| Formula | Space group | Case | Method | Remark | Result |
|---|---|---|---|---|---|
| mercury(II) molybdate (HgMoO$_4$) | No. 13 | - | r2SCAN | doubtful: two programs disagree under PBEsol | median optical transition energy 5.159 eV |
| Ag$_3$P$_{11}$ | No. 8 | +1% biaxial strain in the (100) plane | PBEsol | - | median optical transition energy 3.537 eV; E$_{strain}$ 1.429 meV per atom; avg. in-plane stress (+ = tension) 1.201 GPa |
| tetragonal yttrium niobate | No. 88 | +2% biaxial strain in the (001) plane, other dimensions held | r2SCAN | - | median optical transition energy 8.434 eV; E$_{strain}$ 10.59 meV per atom; avg. in-plane stress (+ = tension) 6.960 GPa |